Computed values

* SrCaMgAsP (Cmc21), holes: HSE06 + spin-orbit coupling maximum power factor divided by relaxation time at room temperature 4.8 ×10¹⁰ W/(m K² s), maximum power factor divided by relaxation time at 600 K 16 ×10¹⁰ W/(m K² s), maximum power factor divided by relaxation time at 900 K 29 ×10¹⁰ W/(m K² s)
* Hg2SnSe4 (I-4), holes: r²SCAN + spin-orbit coupling (remark: The undoped crystal's own electrons and holes change the coefficient by 10 μV/K or more up to 10¹⁸ per cm³ at 600 K and up to 10¹⁹ at 900 K, and the second set's often at heavier doping and lower temperature too. Those values, of which some even have their sign reversed, hang on the gap, and on giving electrons and holes the same relaxation time. r2SCAN usually makes a gap too narrow. HSE06 gives these bands a gap of 0.91 eV) peak thermoelectric power factor per relaxation time at room temperature for a thermopower magnitude of 100 μV/K or more 7.1 ×10¹⁰ W/(m K² s)
* TlIn3S5 (C2/m), electrons: HSE06 + spin-orbit coupling maximum power factor divided by relaxation time at room temperature 8.4 ×10¹⁰ W/(m K² s), maximum power factor divided by relaxation time at 600 K 19 ×10¹⁰ W/(m K² s), maximum power factor divided by relaxation time at 900 K 26 ×10¹⁰ W/(m K² s)
* Li3As (P63/mmc), holes: r²SCAN + spin-orbit coupling (remark: The undoped crystal's own electrons and holes change the coefficient by 10 μV/K or more up to 10¹⁸ per cm³ at 900 K, and the second set's often at heavier doping and lower temperature too. Those values hang on the gap, and on giving electrons and holes the same relaxation time. r2SCAN usually makes a gap too narrow. HSE06 gives these bands a gap of 1.08 eV) peak thermoelectric power factor per relaxation time at room temperature for a thermopower magnitude of 100 μV/K or more 5.2 ×10¹⁰ W/(m K² s)
* Al3BC (P63/mmc), holes: HSE06 + spin-orbit coupling maximum power factor divided by relaxation time at room temperature 12 ×10¹⁰ W/(m K² s), maximum power factor divided by relaxation time at 600 K 35 ×10¹⁰ W/(m K² s), maximum power factor divided by relaxation time at 900 K 57 ×10¹⁰ W/(m K² s)
* As2Se2S (C2/m), holes: r²SCAN + spin-orbit coupling (remark: The undoped crystal's own electrons and holes change the coefficient by 10 μV/K or more up to 10¹⁹ per cm³ at 900 K, and the second set's often at heavier doping and lower temperature too. Those values hang on the gap, and on giving electrons and holes the same relaxation time. r2SCAN usually makes a gap too narrow. HSE06 gives these bands a gap of 1.18 eV) maximum power factor divided by relaxation time at room temperature 14 ×10¹⁰ W/(m K² s), maximum power factor divided by relaxation time at 600 K 28 ×10¹⁰ W/(m K² s), maximum power factor divided by relaxation time at 900 K 41 ×10¹⁰ W/(m K² s)
* AgGa2AsSe2 (I-4m2), holes: r²SCAN + spin-orbit coupling (remark: The undoped crystal's own electrons and holes change the coefficient by 10 μV/K or more up to 10¹⁹ per cm³ at 600 K and up to 10¹⁹ at 900 K, and the second set's often at heavier doping and lower temperature too. Those values, of which some even have their sign reversed, hang on the gap, and on giving electrons and holes the same relaxation time. r2SCAN usually makes a gap too narrow. HSE06 gives these bands a gap of 0.84 eV) maximum power factor divided by relaxation time at room temperature 9.8 ×10¹⁰ W/(m K² s), maximum power factor divided by relaxation time at 600 K 33 ×10¹⁰ W/(m K² s), maximum power factor divided by relaxation time at 900 K 53 ×10¹⁰ W/(m K² s)
* wurtzite-stannite CZGS (Pmn21), electrons: HSE06 + spin-orbit coupling maximum power factor divided by relaxation time at room temperature 7.3 ×10¹⁰ W/(m K² s), maximum power factor divided by relaxation time at 600 K 21 ×10¹⁰ W/(m K² s), maximum power factor divided by relaxation time at 900 K 34 ×10¹⁰ W/(m K² s)
* Tl4GeS4 (Cc), holes: HSE06 + spin-orbit coupling maximum power factor divided by relaxation time at room temperature 12 ×10¹⁰ W/(m K² s), maximum power factor divided by relaxation time at 600 K 17 ×10¹⁰ W/(m K² s), maximum power factor divided by relaxation time at 900 K 19 ×10¹⁰ W/(m K² s)
* Li2O2 (P-6m2), electrons: r²SCAN + spin-orbit coupling maximum power factor divided by relaxation time at room temperature 14 ×10¹⁰ W/(m K² s), maximum power factor divided by relaxation time at 600 K 52 ×10¹⁰ W/(m K² s), maximum power factor divided by relaxation time at 900 K 100 ×10¹⁰ W/(m K² s)
* Ag2BeSnSe4 (I-42m), electrons: r²SCAN + spin-orbit coupling (remark: The undoped crystal's own electrons and holes change the coefficient by 10 μV/K or more up to 10¹⁹ per cm³ at 600 K and up to 10¹⁹ at 900 K, and the second set's often at heavier doping and lower temperature too. Those values hang on the gap, and on giving electrons and holes the same relaxation time. r2SCAN usually makes a gap too narrow. HSE06 gives these bands a gap of 0.64 eV) maximum power factor divided by relaxation time at room temperature 4.8 ×10¹⁰ W/(m K² s), maximum power factor divided by relaxation time at 600 K 15 ×10¹⁰ W/(m K² s), maximum power factor divided by relaxation time at 900 K 27 ×10¹⁰ W/(m K² s)
* MgSc2SnO6 (R3), electrons: HSE06 + spin-orbit coupling maximum power factor divided by relaxation time at room temperature 2.9 ×10¹⁰ W/(m K² s), maximum power factor divided by relaxation time at 600 K 8.0 ×10¹⁰ W/(m K² s), maximum power factor divided by relaxation time at 900 K 14 ×10¹⁰ W/(m K² s)
* Zr2TiPd4As4 (Pm), holes: r²SCAN + spin-orbit coupling (remark: The undoped crystal's own electrons and holes change the coefficient by 10 μV/K or more up to 10²⁰ per cm³ at 300 K, up to 10²¹ at 600 K and up to 10²¹ at 900 K, and the second set's often at heavier doping and lower temperature too. Those values, of which some even have their sign reversed, hang on the overlap, and on giving electrons and holes the same relaxation time. r2SCAN can close a real gap. HSE06 gives these bands no gap) maximum power factor divided by relaxation time at room temperature 1.7 ×10¹⁰ W/(m K² s), maximum power factor divided by relaxation time at 600 K 2.8 ×10¹⁰ W/(m K² s), maximum power factor divided by relaxation time at 900 K 3.0 ×10¹⁰ W/(m K² s)
* BaSr2Bi2 (P-3m1), holes: r²SCAN + spin-orbit coupling (remark: The undoped crystal's own electrons and holes change the coefficient by 10 μV/K or more up to 10¹⁸ per cm³ at 900 K, and the second set's often at heavier doping and lower temperature too. Those values hang on the gap, and on giving electrons and holes the same relaxation time. r2SCAN usually makes a gap too narrow. HSE06 gives these bands a gap of 1.01 eV) peak thermoelectric power factor per relaxation time at room temperature for a thermopower magnitude of 100 μV/K or more 5.4 ×10¹⁰ W/(m K² s)
* AgInTeSe (I212121), holes: r²SCAN + spin-orbit coupling (remark: The undoped crystal's own electrons and holes change the coefficient by 10 μV/K or more up to 10¹⁸ per cm³ at 600 K and up to 10¹⁹ at 900 K, and the second set's often at heavier doping and lower temperature too. Those values, of which some even have their sign reversed, hang on the gap, and on giving electrons and holes the same relaxation time. r2SCAN usually makes a gap too narrow. HSE06 gives these bands a gap of 0.81 eV) peak thermoelectric power factor per relaxation time at 600 K for a thermopower magnitude of 100 μV/K or more 18 ×10¹⁰ W/(m K² s)
* bis(thiourea) cadmium thiocyanate (P-1), holes: r²SCAN + spin-orbit coupling (remark: The holes are so heavy that they may hop rather than move in bands, which the calculation assumes) maximum power factor divided by relaxation time at 600 K 14 ×10¹⁰ W/(m K² s)